{"formula": "Pt2InSb", "sg": "#187", "xc": "r²SCAN", "volume [Å³ per atom]": 20.4}
{"formula": "Li2MnSnCl6", "sg": "#146", "xc": "r²SCAN+U", "volume [Å³ per atom]": 22.6}